RbSbSe2 (space group C2/c) by r2SCAN+rVV10 -> minimum optical vibrational frequency 28 cm-1, highest optical phonon frequency for q → 0 including the nonanalytic term 232 cm-1
ScAlSe3 (space group Cmc2_1) by r2SCAN+rVV10 -> minimum optical vibrational frequency 45 cm-1, highest optical phonon frequency for q → 0 including the nonanalytic term 432 cm-1, total hyperbolic bandwidth 158 cm-1, ω_min of the polar optical modes 154 cm-1